Ca1 Ge6 Ru4 (I-42m, No. 121) / r²SCAN / mean atomic volume 17.5 Å^3/atom
Cu1 Hf1 Na1 S2 Se1 (Cmcm, No. 63) / r2SCAN shifted to the HSE06 gap / RI (long-wavelength limit) 2.72 / high-frequency dielectric constant ε_∞ 7.42 / real part of the complex refractive index at 589 nm 3.05 / optical birefringence (λ → ∞) 0.437 / birefringence at a wavelength of 589 nm 0.566 / threshold energy for direct absorption of 1 per micrometer 1.28 eV
Gd2 O1 Se2 (Pnma, No. 62), T = 600 K / r²SCAN / upper cut-off frequency enclosing 50% of the integrated spectral thermal conductivity κ(ω) 41 1/cm / upper cut-off frequency enclosing 90% of the integrated spectral thermal conductivity κ(ω) 140 1/cm
Pm-3m SrZrO3(100) on P4mm BaTiO3(100) / r2SCAN+rVV10 with HSE06 band edges / VBO (film − the substrate) -0.161 eV / CBO (film − the substrate) 1.40 eV
Hf1 Pd5 Zn1 (P4/mmm, No. 123) / r²SCAN / mean atomic volume 16.0 Å^3/atom
α-quartz SiO2, Zr-Ga pair (Zr_Si–Ga_Si) / PBE0 (remark: the host may rearrange around Ga_Si–Zr_Si(+1)) / pair binding energy for Ga_Si⁺ + Zr_Si⁰ → (Ga_Si-Zr_Si)⁺ (positive = bound) 0.29 eV
C3 Mg2 (C2/m, No. 12), neutral vacant Mg site (Va_Mg), Mg-rich regime / r²SCAN / unrelaxed defect formation energy 3.99 eV
TiAsTe (Immm) / r²SCAN / Ti root mean square displacement (1D RMSD) at 298 K 0.067 angstrom / As root mean square displacement (1D RMSD) at 298 K 0.074 angstrom / Te root mean square displacement (1D RMSD) at 298 K 0.070 angstrom
In4 Pt1 Sc1 (Cmcm, No. 63) / r²SCAN / mean atomic volume 22.3 Å^3/atom
Ba1 Co3 H2 O10 V2 (R-3m, No. 166) / r2SCAN+U / net spin moment 0.00 μB per atom
B2 Rh6 Sn5 (P-62m, No. 189), (11-20) surface, terminated by Sn over 2 Sn / r²SCAN / workfunction 4.38 eV
Hf1 Pt2 Zr3 (P4mm, No. 99) / r²SCAN / DOS at E_F 0.47 per eV per atom
Ga1 Rh4 Y5 (P4/mmm, No. 123) / r²SCAN / occupation n_4d per Y atom 2.0 / Y 4d-band center vs. E_F (occupied states) -2.44 eV / occupation n_4d per Rh atom 8.4 / Rh 4d-band center vs. E_F (occupied states) -2.47 eV / occupation n_4s per Ga atom 1.2 / Ga 4s-band center vs. E_F (occupied states) -6.39 eV
PdSb2O6 (P42/mnm), at 300 K / r²SCAN / median phonon MFP for thermal transport 69 nm / median group velocity of heat-carrying phonons 3.2 km/s / median relaxation time of heat-carrying phonons 20 ps
Ca1 Mg3 Pd1 (Cmmm, No. 65) / r²SCAN / DOS at E_F 0.51 per eV per atom
W2CrFe (Fm-3m) / HSE / wavenumber of the lowest-lying optical phonon at the Brillouin zone centre (negative if imaginary) 156.8 1/cm